Calculated properties

| compound | symmetry | case | functional | E_onset (α = 10 μm⁻¹) [eV] | spectral reflectance at 589 nm [%] | real part of the complex refractive index at 589 nm | k (589 nm) | real part of the complex refractive index at 193 nm | k (193 nm) |
|---|---|---|---|---|---|---|---|---|---|
| rhombohedral KFeF₆ | R3̄ | on the lattice of KOsF6 | DFT-r2SCAN | 2.649 | 14.69 | 2.242 | 0.045 | 1.912 | 1.016 |